* Mg2PbSnSe4 (space group Pmm2): WC effective mass of electrons 0.19 m_0